Calculated properties

With DFT-HSE06, we obtain for MnC4O5N (space group C2/c) a theoretical minimum direct energy gap of 3.80 eV. Calculations on ordered Cs1.5Rb0.5MgCl4 (space group P-3m1) with r²SCAN+rVV10 yield a theoretical minimum direct energy gap of 5.56 eV. Calculations on Ce2ZrS5 (space group Pnma) with DFT-HSE06 yield a theoretical minimum direct energy gap of 1.72 eV. Calculations on ordered Ba0.5Sr0.5La2O4 (space group Pmc21) with DFT-r2SCAN yield a theoretical minimum direct energy gap of 3.73 eV. With r²SCAN+rVV10, we obtain for ordered SbOBr0.5Cl0.5 (space group P4mm) a theoretical minimum direct energy gap of 2.56 eV and a theoretical band gap including spin-orbit coupling of 1.85 eV. Calculations on Sr5Sb2As (space group Pnma) with DFT-HSE06 yield a theoretical minimum direct energy gap of 0.86 eV. Calculations on Eu(SeO3)Cl (space group Pnma) with DFT-HSE06 yield a theoretical minimum direct energy gap of 2.72 eV. Calculations on GaSiO3 (space group P-31m) with DFT-HSE06 yield a theoretical minimum direct energy gap of 5.52 eV. Calculations on Ca2Ge3O8 (space group C2/m) with DFT-HSE06 yield a theoretical minimum direct energy gap of 5.38 eV and a theoretical band gap including spin-orbit coupling of 5.06 eV. Calculations on Ba5(BO3)3(CN) (space group C2221) with DFT-HSE06 yield a theoretical minimum direct energy gap of 5.07 eV and a theoretical band gap including spin-orbit coupling of 5.06 eV. With G₀W₀@r²SCAN, we obtain for K3NaSn3Se8 (space group P4/nbm) (on the r2SCAN+rVV10 structure) a theoretical minimum direct energy gap of 2.95 eV. With DFT-r2SCAN, we obtain for CaCu2F8 (space group I422) a theoretical minimum direct energy gap of 1.90 eV.